According to r2SCAN+rVV10, the 121Sb Mössbauer spectrum of Tl3Y2SbSe6 (space group C2/m) has an isomer shift against InSb (Sb) of -7.79 mm/s, a quadrupole coupling (Sb) of 1.51 mm/s, a field gradient Vzz (Sb) of -3.45 ×10²¹ V/m² and a field gradient's asymmetry (Sb) of 0.06.
At the r2SCAN meta-GGA level, 121Sb Mössbauer spectroscopy of MgZr$_5$Sb$_3$ (space group P6$_3$/mcm, No. 193) shows an isomer shift against InSb (Sb) of 2.07 mm/s, a quadrupole coupling (Sb) of 1.45 mm/s, a field gradient Vzz (Sb) of -3.31 ×10²¹ V/m² and a field gradient's asymmetry (Sb) of 0.47.
According to r2SCAN meta-GGA, 121Sb Mössbauer spectroscopy of K$_3$LaSb$_2$O$_6$ (space group P$\bar{3}$m1, No. 164) has an isomer shift against InSb (Sb) of 0.52 mm/s, a quadrupole coupling (Sb) of 13.90 mm/s, a field gradient Vzz (Sb) of -31.7 ×10²¹ V/m² and a field gradient's asymmetry (Sb) of 0.00.
According to r2SCAN+rVV10, 121Sb Mössbauer spectroscopy of CsMgSbS$_3$ (space group P2$_1$/m, No. 11) has an isomer shift against InSb (Sb) of -6.96 mm/s, a quadrupole coupling (Sb) of 9.55 mm/s, a field gradient Vzz (Sb) of -21.8 ×10²¹ V/m² and a field gradient's asymmetry (Sb) of 0.05.
According to r2SCAN+rVV10, 121Sb Mössbauer spectroscopy of Mn$_3$Sb$_2$O$_4$Br$_4$ (space group Cmce, No. 64) has an isomer shift against InSb (Sb) of -3.87 mm/s, a quadrupole coupling (Sb) of 17.70 mm/s, a field gradient Vzz (Sb) of -40.4 ×10²¹ V/m² and a field gradient's asymmetry (Sb) of 0.57.
According to r2SCAN meta-GGA, 121Sb Mössbauer spectroscopy of V$_4$C$_2$SbAs (space group P$\bar{6}$m2, No. 187) has an isomer shift against InSb (Sb) of -0.13 mm/s, a quadrupole coupling (Sb) of 11.24 mm/s, a field gradient Vzz (Sb) of -25.6 ×10²¹ V/m² and a field gradient's asymmetry (Sb) of 0.00.
At the r2SCAN meta-GGA level, 121Sb Mössbauer spectroscopy of CoPdSb (space group P4/nmm, No. 129) shows an isomer shift against InSb (Sb) of 1.87 mm/s, a quadrupole coupling (Sb) of 3.36 mm/s, a field gradient Vzz (Sb) of -7.67 ×10²¹ V/m² and a field gradient's asymmetry (Sb) of 0.00.
At the r2SCAN meta-GGA level, 121Sb Mössbauer spectroscopy of hexagonal trilithium antimonide shows an isomer shift against InSb (Sb) of 2.03 mm/s, a quadrupole coupling (Sb) of -1.42 mm/s, a field gradient Vzz (Sb) of 3.24 ×10²¹ V/m² and a field gradient's asymmetry (Sb) of 0.00.
According to r2SCAN+rVV10, the 121Sb Mössbauer spectrum of SbTeI (space group C2/m) has an isomer shift against InSb (Sb) of -5.92 mm/s, a quadrupole coupling (Sb) of 6.88 mm/s, a field gradient Vzz (Sb) of -15.7 ×10²¹ V/m² and a field gradient's asymmetry (Sb) of 0.11.
At the r2SCAN meta-GGA level, 121Sb Mössbauer spectroscopy of Au$_5$Sn$_4$Sb (space group R$\bar{3}$m, No. 166) shows an isomer shift against InSb (Sb) of -2.02 mm/s and a quadrupole coupling (Sb) of -0.19 mm/s.
According to r2SCAN meta-GGA, 121Sb Mössbauer spectroscopy of ilmenite-type silver metaantimonate has an isomer shift against InSb (Sb) of 7.46 mm/s, a quadrupole coupling (Sb) of -1.72 mm/s, a field gradient Vzz (Sb) of 3.93 ×10²¹ V/m² and a field gradient's asymmetry (Sb) of 0.00.
According to r2SCAN meta-GGA, 121Sb Mössbauer spectroscopy of SrVSbO$_6$ (space group P$\bar{3}$1c, No. 163) has an isomer shift against InSb (Sb) of 7.80 mm/s, a quadrupole coupling (Sb) of -0.77 mm/s, a field gradient Vzz (Sb) of 1.75 ×10²¹ V/m² and a field gradient's asymmetry (Sb) of 0.00.
According to r2SCAN meta-GGA, 121Sb Mössbauer spectroscopy of YPdSb (space group P6$_3$mc, No. 186) has an isomer shift against InSb (Sb) of 2.02 mm/s, a quadrupole coupling (Sb) of -2.91 mm/s, a field gradient Vzz (Sb) of 6.64 ×10²¹ V/m² and a field gradient's asymmetry (Sb) of 0.00.
According to r2SCAN meta-GGA, 121Sb Mössbauer spectroscopy of Sc$_2$Rh$_5$Sb (space group Pbam, No. 55) has an isomer shift against InSb (Sb) of 3.21 mm/s, a quadrupole coupling (Sb) of 2.82 mm/s, a field gradient Vzz (Sb) of -6.43 ×10²¹ V/m² and a field gradient's asymmetry (Sb) of 0.85.
At the r2SCAN meta-GGA level, the 121Sb Mössbauer spectrum of Sr2RuSbO6 (space group P21/c) shows an isomer shift against InSb (Sb) of 7.38 mm/s, a quadrupole coupling (Sb) of 1.84 mm/s, a field gradient Vzz (Sb) of -4.20 ×10²¹ V/m² and a field gradient's asymmetry (Sb) of 0.25.
According to r2SCAN+rVV10, the 121Sb Mössbauer spectrum of RbLi2Sb (space group Pmmn) has an isomer shift against InSb (Sb) of 1.70 mm/s, a quadrupole coupling (Sb) of -3.19 mm/s, a field gradient Vzz (Sb) of 7.28 ×10²¹ V/m² and a field gradient's asymmetry (Sb) of 0.47.